V2W3Al [C2/m] by r2SCAN => absorption of a small sphere in water (400 to 700 nm) 10 μm²/μm³, absorption of a small sphere in water (700 to 1350 nm) 3.8 μm²/μm³
In6GaBi2 [C2/m] by r2SCAN+rVV10 => absorption of a small sphere in water (400 to 700 nm) 6.8 μm²/μm³, absorption of a small sphere in water (700 to 1350 nm) 1.7 μm²/μm³
Sc3MgZn8 [P3m1] by r2SCAN => absorption of a small sphere in water (400 to 700 nm) 20 μm²/μm³, absorption of a small sphere in water (700 to 1350 nm) 4.0 μm²/μm³
HfCo5B2 [Immm] by r2SCAN => absorption of a small sphere in water (400 to 700 nm) 13 μm²/μm³, absorption of a small sphere in water (700 to 1350 nm) 4.5 μm²/μm³
Sr2MgPt3As4 [P-4m2] by r2SCAN => absorption of a small sphere in water (400 to 700 nm) 23 μm²/μm³, absorption of a small sphere in water (700 to 1350 nm) 7.7 μm²/μm³
Sr2Ag4GaSn3 [P-4m2] by r2SCAN => absorption of a small sphere in water (400 to 700 nm) 29 μm²/μm³, absorption of a small sphere in water (700 to 1350 nm) 4.8 μm²/μm³
LaMg9Zn2 [I41/amd] by r2SCAN => absorption of a small sphere in water (400 to 700 nm) 12 μm²/μm³, absorption of a small sphere in water (700 to 1350 nm) 2.5 μm²/μm³
La6CoRh2Ir [R3] by r2SCAN => absorption of a small sphere in water (400 to 700 nm) 14 μm²/μm³, absorption of a small sphere in water (700 to 1350 nm) 5.1 μm²/μm³
LaIrGa4 [Cmcm] by r2SCAN => absorption of a small sphere in water (400 to 700 nm) 15 μm²/μm³, absorption of a small sphere in water (700 to 1350 nm) 4.3 μm²/μm³
Pd2Ag4Au5 [C2/m] by r2SCAN => absorption of a small sphere in water (400 to 700 nm) 26 μm²/μm³, absorption of a small sphere in water (700 to 1350 nm) 4.1 μm²/μm³
V2Co2Zn [P4/mbm] by r2SCAN => absorption of a small sphere in water (400 to 700 nm) 8.8 μm²/μm³, absorption of a small sphere in water (700 to 1350 nm) 2.9 μm²/μm³
Pd5AuAl3 [P63/mcm] by r2SCAN => absorption of a small sphere in water (400 to 700 nm) 28 μm²/μm³, absorption of a small sphere in water (700 to 1350 nm) 3.6 μm²/μm³
MgRh5Al6 [Immm] by r2SCAN => absorption of a small sphere in water (400 to 700 nm) 22 μm²/μm³, absorption of a small sphere in water (700 to 1350 nm) 5.6 μm²/μm³
SrRh2Al5 [Immm] by r2SCAN => absorption of a small sphere in water (400 to 700 nm) 25 μm²/μm³, absorption of a small sphere in water (700 to 1350 nm) 4.6 μm²/μm³
Ca2Ni2Si [C2/c] by r2SCAN => absorption of a small sphere in water (400 to 700 nm) 23 μm²/μm³, absorption of a small sphere in water (700 to 1350 nm) 4.3 μm²/μm³
LaNi2Cu [R-3m] by r2SCAN => absorption of a small sphere in water (400 to 700 nm) 14 μm²/μm³, absorption of a small sphere in water (700 to 1350 nm) 4.1 μm²/μm³
CaAgBi [P63/mmc] by r2SCAN+rVV10 => absorption of a small sphere in water (400 to 700 nm) 10 μm²/μm³, absorption of a small sphere in water (700 to 1350 nm) 1.8 μm²/μm³
Sr2CaLaO4 [P2/m] by r2SCAN => absorption of a small sphere in water (400 to 700 nm) 7.1 μm²/μm³, absorption of a small sphere in water (700 to 1350 nm) 44 μm²/μm³
TbIrGe2 [Immm] by r2SCAN => absorption of a small sphere in water (400 to 700 nm) 12 μm²/μm³, absorption of a small sphere in water (700 to 1350 nm) 7.3 μm²/μm³
LaNbSn [P4/nmm] by r2SCAN => absorption of a small sphere in water (400 to 700 nm) 14 μm²/μm³, absorption of a small sphere in water (700 to 1350 nm) 4.3 μm²/μm³
Ba2CaPt9 [R-3m] by r2SCAN => absorption of a small sphere in water (400 to 700 nm) 17 μm²/μm³, absorption of a small sphere in water (700 to 1350 nm) 4.2 μm²/μm³
Ti8Al4C3O [P-3m1] by r2SCAN => absorption of a small sphere in water (400 to 700 nm) 14 μm²/μm³, absorption of a small sphere in water (700 to 1350 nm) 6.1 μm²/μm³
LiIrB [Fddd] by r2SCAN => absorption of a small sphere in water (400 to 700 nm) 11 μm²/μm³, absorption of a small sphere in water (700 to 1350 nm) 4.5 μm²/μm³
Y2Pd5Ge2 [P4/mmm] by r2SCAN => absorption of a small sphere in water (400 to 700 nm) 19 μm²/μm³, absorption of a small sphere in water (700 to 1350 nm) 4.1 μm²/μm³